EuOs4Sb12 (Im-3) by r2SCAN+rVV10 → states at Fermi level with spin-orbit coupling 0.81 per eV per atom